{"compound": "SrPtGa4", "space_group": "Cmcm", "method": "r²SCAN", "calculated fundamental gap including spin–orbit effects [eV]": 0.00}
{"compound": "Bi2CmTiNbO9", "space_group": "P21", "method": "r²SCAN", "calculated fundamental gap including spin–orbit effects [eV]": 1.92}
{"compound": "triclinic Mg4In5Bi2", "space_group": "P-1", "method": "r²SCAN", "calculated fundamental gap including spin–orbit effects [eV]": 0.00}
{"compound": "tetragonal ScMgIr4Ga2", "space_group": "P4/mmm", "method": "r²SCAN", "calculated fundamental gap including spin–orbit effects [eV]": 0.00}
{"compound": "monoclinic Ba4SnTeBr2", "space_group": "P2/m", "method": "HSE", "calculated fundamental gap including spin–orbit effects [eV]": 0.00}
{"compound": "monoclinic La11Y12SbO24(O2)12", "space_group": "Cm", "method": "HSE", "calculated fundamental gap including spin–orbit effects [eV]": 4.48}
{"compound": "monoclinic Tl2Zn2PuTe4", "space_group": "C2/m", "method": "r2SCAN+rVV10", "calculated fundamental gap including spin–orbit effects [eV]": 0.00}
{"compound": "tetragonal Pd6AlBi", "space_group": "P4/mmm", "method": "HSE", "calculated fundamental gap including spin–orbit effects [eV]": 0.00}
{"compound": "Pd4Pt4Al", "space_group": "I4/mmm", "method": "r²SCAN", "calculated fundamental gap including spin–orbit effects [eV]": 0.00}
{"compound": "Cu7Sn", "space_group": "Fm-3m", "method": "r²SCAN", "calculated fundamental gap including spin–orbit effects [eV]": 0.00}
{"compound": "monoclinic Ag7Cu8InAl16S32", "space_group": "Cm", "method": "r2SCANh", "calculated fundamental gap including spin–orbit effects [eV]": 1.69, "ρ_calc [g/cm3]": 3.70, "decomposition energy (negative if stable) [meV atom⁻¹]": 71}
{"compound": "AcAsSe", "space_group": "P4/nmm", "method": "HSE", "calculated fundamental gap including spin–orbit effects [eV]": 0.00}
{"compound": "tetragonal Tb2RuOsP2O2", "space_group": "P-4m2", "method": "r²SCAN", "remark": "4f levels left out", "calculated fundamental gap including spin–orbit effects [eV]": 0.00}
{"compound": "Ca2Sn2AsP", "space_group": "P4mm", "method": "HSE", "calculated fundamental gap including spin–orbit effects [eV]": 0.00}
{"compound": "Ta15NbW16O87Te", "space_group": "R3m", "method": "HSE", "calculated fundamental gap including spin–orbit effects [eV]": 2.00}
{"compound": "monoclinic Sr3Ag2Sn7", "space_group": "P2/m", "method": "r²SCAN", "calculated fundamental gap including spin–orbit effects [eV]": 0.00}
{"compound": "tetragonal Y2Pt4SnSi3", "space_group": "P-4m2", "method": "r²SCAN", "calculated fundamental gap including spin–orbit effects [eV]": 0.00}
{"compound": "Zr6AlSn", "space_group": "P4/mmm", "method": "r²SCAN", "calculated fundamental gap including spin–orbit effects [eV]": 0.00}
{"compound": "Y2Pd2Pt4Si", "space_group": "I4/mmm", "method": "r²SCAN", "calculated fundamental gap including spin–orbit effects [eV]": 0.00}
{"compound": "monoclinic Mg4IrBi", "space_group": "C2/c", "method": "HSE", "calculated fundamental gap including spin–orbit effects [eV]": 0.00}
{"compound": "orthorhombic Ni3Bi2", "space_group": "Ibam", "method": "r²SCAN", "calculated fundamental gap including spin–orbit effects [eV]": 0.00}
{"compound": "rhombohedral SbAs2P", "space_group": "R3m", "method": "HSE", "calculated fundamental gap including spin–orbit effects [eV]": 0.00}
{"compound": "orthorhombic BaMg5Au3", "space_group": "Cmcm", "method": "r²SCAN", "calculated fundamental gap including spin–orbit effects [eV]": 0.00}
{"compound": "ZrGexSi1−xO4 (x = 0.5)", "space_group": "I41/a", "system": "random alloy", "method": "HSE", "calculated fundamental gap including spin–orbit effects [eV]": 5.88, "calculated minimum vertical gap between the valence and conduction bands [eV]": 6.11, "calculated E_g bowing factor [eV]": 0.23}
{"compound": "HfxZr1−xSe3 (x = 0.5)", "space_group": "P21/m", "system": "random alloy", "method": "HSE", "calculated fundamental gap including spin–orbit effects [eV]": 0.95, "calculated minimum vertical gap between the valence and conduction bands [eV]": 1.34, "calculated E_g bowing factor [eV]": -0.04}
{"compound": "tetragonal LaIr2GaSn", "space_group": "P4/nmm", "method": "r²SCAN", "calculated fundamental gap including spin–orbit effects [eV]": 0.00}
{"compound": "Ca0.25Sr0.75SnO3", "space_group": "Pnma", "system": "random alloy", "method": "HSE", "calculated fundamental gap including spin–orbit effects [eV]": 3.67, "calculated minimum vertical gap between the valence and conduction bands [eV]": 3.74, "calculated E_g bowing factor [eV]": 0.15}
{"compound": "KTl2TcI8", "space_group": "P2/m", "method": "r2SCAN+rVV10", "calculated fundamental gap including spin–orbit effects [eV]": 0.00}
{"compound": "BaMgAl2Sn", "space_group": "Imm2", "method": "r²SCAN", "calculated fundamental gap including spin–orbit effects [eV]": 0.00}
{"compound": "orthorhombic BiRh3O6", "space_group": "Cmmm", "method": "HSE", "calculated fundamental gap including spin–orbit effects [eV]": 0.00}
{"compound": "TaRh4Pt7", "space_group": "P-1", "method": "r²SCAN", "calculated fundamental gap including spin–orbit effects [eV]": 0.00}
{"compound": "Cu24Ta8TeSe31", "space_group": "R3m", "method": "r2SCANh", "calculated fundamental gap including spin–orbit effects [eV]": 2.30, "ρ_calc [g/cm3]": 6.23, "decomposition energy (negative if stable) [meV atom⁻¹]": -1}